DFT results

compound  space group  method  remark  result  experiment
In2MoO5  P1  r2SCAN+U  the magnetic order is undecided  site magnetic moment (max.) 1.24 μB; μ_0M_s 0.23 T; lowest energy among non-FM spin configurations, referenced to FM 0.0 meV per magnetic atom  -
MoLaO$_{3}$  Pnma  r2SCAN+U  -  site magnetic moment (max.) 1.67 μB; μ_0M_s 0.00 T; lowest energy among non-FM spin configurations, referenced to FM -89.4 meV per magnetic atom  -
Cs2TlNiICl5  I4/mmm  r2SCAN+rVV10  -  site magnetic moment (max.) 1.46 μB; μ_0M_s 0.00 T; lowest energy among non-FM spin configurations, referenced to FM -116.1 meV per magnetic atom  -
HfCuO$_{3}$  P6$_{3}$mc  r2SCAN+U  -  site magnetic moment (max.) 0.69 μB; μ_0M_s 0.00 T; lowest energy among non-FM spin configurations, referenced to FM -1 meV per magnetic atom  -
Cr2O3  R-3c  r2SCAN+U  -  site magnetic moment (max.) 2.40 μB; μ_0M_s 0.00 T; lowest energy among non-FM spin configurations, referenced to FM -46 meV per magnetic atom  ordered moment = 2.8 μB (for Cr, 4.2 K)
Pd$_{3}$Mn$_{2}$  Cmcm  r²SCAN  -  site magnetic moment (max.) 4.13 μB; μ_0M_s 0.00 T; modulus of the electron spin polarization P(E$_{F}$) 0.00 %; lowest energy among non-FM spin configurations, referenced to FM -163 meV per magnetic atom  Mn0.80Pd1.20 (alloy, CuAuI type, P4/mmm): ordered moment = 4.2 μB (for Mn, 298 K, neutron diffraction)
Ni$_{2}$Rb$_{3}$Cl$_{9}$  P2/c  r²SCAN  -  site magnetic moment (max.) 0.89 μB; μ_0M_s 0.06 T; lowest energy among non-FM spin configurations, referenced to FM 2.3 meV per magnetic atom  -
MgUAsN  P4/nmm  r²SCAN  the magnetic order is undecided  site magnetic moment (max.) 1.65 μB; μ_0M_s 0.31 T  -
Sr7Ru3O13  P4/mmm  r²SCAN  the magnetic order is undecided  site magnetic moment (max.) 1.09 μB; μ_0M_s 0.22 T; modulus of the electron spin polarization P(E$_{F}$) 99 %; lowest energy among non-FM spin configurations, referenced to FM 0.0 meV per magnetic atom  -
InCuBi$_{2}$O$_{6}$  P-1  HSE06+D3  -  site magnetic moment (max.) 0.72 μB; μ_0M_s 0.00 T; lowest energy among non-FM spin configurations, referenced to FM -93 meV per magnetic atom  -
Al$_{7}$Co$_{2}$Fe$_{5}$  C2/m  r²SCAN  -  site magnetic moment (max.) 2.55 μB; μ_0M_s 0.60 T; modulus of the electron spin polarization P(E$_{F}$) 16 %  -
GaOs$_{2}$Mn$_{5}$  P-4m2  r²SCAN  -  site magnetic moment (max.) 3.68 μB; μ_0M_s 0.50 T; modulus of the electron spin polarization P(E$_{F}$) 38 %  -